DFT results

compound	symmetry	functional	remark	electron band mass [m_e]
K3WO4F	P-43m	DFT (PBEsol)	-	0.62
NaLi3TiS4	P-43m	PBEsol+SOC	doubtful	1.76
MgBr2·2H2O	C2/m	r²SCAN+rVV10	-	0.35
RaMnCl₅	Cc	r²SCAN+U+rVV10	-	4.10
BaAl₂Se₄	I4/m	r²SCAN+rVV10	-	0.49
CeMoO₄Br	Pc	r²SCAN+U	-	4.60
BaAuScTe₂Se	Cmcm	r²SCAN+rVV10	-	0.75
Li₂BaAs₂	I4/mmm	DFT (r2SCAN)	-	0.43
FrICl₆	R-3m	r²SCAN+rVV10	-	1.20
MgCr3O(PO4)3	P21/m	r²SCAN+U	-	3.70
Ca₇H₁₂Br₂	P-6	DFT (r2SCAN)	-	3.40
ordered Lu₂S₂Te₀.₅Se₀.₅	C2/m	DFT (r2SCAN)	-	0.37